First-principles data

r2SCAN run on orthorhombic Cu2In6O5Br5 (space group Cmcm, no. 63) finished: lowest plasma energy ħω_p over all polarisations = 0.18 eV, intermediate-to-maximum principal plasma frequency ratio = 0.71, integrated solar absorptance A_sol of an optically flat surface = 70 %, luminous transmittance in daylight (200 nm film) = 1 %, quasi-static Q_LSPR (−ε1/ε2) at 555 nm = 0.00, optical reflectivity at a wavelength of 555 nm = 18 %
r2SCAN with HSE06 band edges run on MgSi2B12 (space group Pnma), P on Si's site, site 4c at 0.42 0.25 0.1, in the growth that favours it most finished: formation energy at the VBM for charge state +1 = -0.60 eV, formation energy at the VBM for charge state 0 = 1.95 eV, formation energy at the VBM for charge state -1 = 5.24 eV
rev-vdW-DF2 run on hexagonal Ti2MoAlC2 (space group P63mc, no. 186) finished: atomic volume = 12.3 Å³ per atom
r2SCAN run on hexagonal YPtGe (space group P-6m2, no. 187) finished: Y 4d PDOS per atom integrated over occupied states = 2.0, yttrium 4d band centre (filled states only, Fermi level at zero) = -2.98 eV, Pt 5d PDOS per atom integrated over occupied states = 9.0, platinum 5d band centre (filled states only, Fermi level at zero) = -3.59 eV, Ge 4s PDOS per atom integrated over occupied states = 1.4, germanium 4s band centre (filled states only, Fermi level at zero) = -9.12 eV